First-principles data

Br4InNaRb2 (No. 10) by r2SCAN+rVV10+SOC → cell volume V (8 atoms) 282.5 Å³, volume per atom 35.31 Å³
Ge3Ni7 (No. 12) by DFT (r2SCAN) → cell volume V 226.4 Å³, number of atoms in the cell 20
Co2RhSc3 (No. 123) by MACE-MPA-0 (machine-learned potential) → cell volume V 94.77 Å³, number of formula units Z 1
CdI2-type Te2V by rev-vdW-DF2 → cell volume V 74.20 Å³, number of formula units Z 1, volume per atom 24.73 Å³
Sr2MgO2I2 (C2/m) by DFT (r2SCAN) → cell volume V 350.9 Å³, number of formula units Z 2
Pb3ZnZr5 (No. 193) by PET-MAD-S 1.6 (machine-learned potential) → cell volume V (Z = 2) 397.6 Å³
monoclinic BLiO2 by r2SCAN+rVV10 → cell volume V 142.9 Å³, number of formula units Z 4, volume per atom 8.930 Å³
BiO6PPb (No. 149) by DFT (r2SCAN) → cell volume V 122.8 Å³, number of formula units Z 1